Within r²SCAN+rVV10, Ag3TaSe2S2 (space group Cmm2) is found to have a S_vib(50 K) of 65.6 J/(mol K), a S_vib(100 K) of 138.4 J/(mol K), a S_vib(200 K) of 245.6 J/(mol K), a S_vib(298 K) of 317.6 J/(mol K), a S_vib(600 K) of 452.8 J/(mol K) and a S_vib(1000 K) of 553.6 J/(mol K).